First-principles data

- In2Si2O7 (C2/m), at 10 GPa: HSE06 photon energy at which the absorption coefficient reaches 10 μm⁻¹ 6.801 eV, reflectance R at λ = 589 nm 6.719 %, optical constant n at 589 nm 1.700, extinction coefficient at 589 nm 0.000, optical constant n at 193 nm 1.964, extinction coefficient at 193 nm 0.105
- Cs2AlGaC4O12 (P-1), -2% uniaxial strain along [100]: HSE06 photon energy at which the absorption coefficient reaches 10 μm⁻¹ 7.154 eV, reflectance R at λ = 589 nm 5.576 %, optical constant n at 589 nm 1.618, extinction coefficient at 589 nm 0.000, optical constant n at 193 nm 1.846, extinction coefficient at 193 nm 0.006